fcc holmium by DFT (r2SCAN) => volume of the unit cell (4 atoms) 123.6 Å³, volume per atom 30.90 Å³
monoclinic lithium metaborate in P2_1/c by r2SCAN0 => volume of the unit cell (16 atoms) 144.8 Å³, volume per atom 9.050 Å³
trigonal CrYTeO6 in P-31c by hybrid DFT (HSE06) => volume of the unit cell (18 atoms) 219.6 Å³
trigonal Re3Si2Te6 in P-31c by DFT (r2SCAN) => volume of the unit cell (Z = 2) 508.3 Å³, volume per atom 23.11 Å³
rhombohedral manganous oxide in R3m by TM => volume of the unit cell (hexagonal axes) 75.95 Å³, number of atoms in the cell 6
Ag2Al13 in P-1 by DFT (r2SCAN) => volume of the unit cell (Z = 1) 243.0 Å³, volume per atom 16.20 Å³
Cu4SiAs3P5 in P-1 by hybrid DFT (HSE06) => volume of the unit cell 458.1 Å³, number of atoms in the cell 26, volume per atom 17.62 Å³
NbCoCu in Imma by DFT (r2SCAN) (remark: doubtful: the cells may be in different spin or electronic states, so their differences needn't come from the stated change) => volume of the unit cell 160.0 Å³, number of formula units Z 4
orthorhombic GaScN2 in Pmn2_1 by PET-OMAD-S+D3(BJ) (machine-learned potential) => volume of the unit cell 98.44 Å³, number of formula units Z 2
monoclinic Ag4Zr in C2/m by DFT (LDA) => volume of the unit cell 168.9 Å³, number of formula units Z 2
orthorhombic Sc8AsP5Te2 in Immm by hybrid DFT (HSE06) => volume of the unit cell 651.7 Å³, number of atoms in the cell 32
tetragonal Mo4Ta in I4/mmm by DFT (r2SCAN) => volume of the unit cell 160.7 Å³, number of atoms in the cell 10
orthorhombic indium orthovanadate in Cmcm by HSE06+D3 => volume of the unit cell (24 atoms) 316.8 Å³
PtS2 in Fd-3m by DFT-PBEsol => volume of the unit cell (Z = 16) 990.0 Å³, volume per atom 20.62 Å³
InSe in Pnnm by DFT-PBEsol => volume of the unit cell 204.3 Å³, number of atoms in the cell 8
Li2RaP2 in I4/mmm by DFT (r2SCAN) => volume of the unit cell (10 atoms) 209.3 Å³
BiInS4 in P2/m by r2SCAN+rVV10 => volume of the unit cell (6 atoms) 139.9 Å³
monoclinic CuGeSiP3 in Cm by PET-OMAD-S (machine-learned potential) => volume of the unit cell (12 atoms) 219.7 Å³
YAcO2Se in P4mm by DFT (r2SCAN) => volume of the unit cell (5 atoms) 113.3 Å³
tetragonal Ga2AuHf2 in P4/mbm by DFT (r2SCAN) => volume of the unit cell (Z = 2) 178.8 Å³
triclinic CuGe2O5 in P1 by DFT (r2SCAN) => volume of the unit cell 775.2 Å³, number of formula units Z 10
trigonal CoLi3F5 in P3 by r2SCAN+U => volume of the unit cell (27 atoms) 251.9 Å³
PbZn3TeSe3 in Pm by HISS => volume of the unit cell (8 atoms) 215.2 Å³
Ba2RuH6 in Fm-3m by DFT (r2SCAN) => volume of the unit cell (36 atoms) 518.0 Å³, volume per atom 14.39 Å³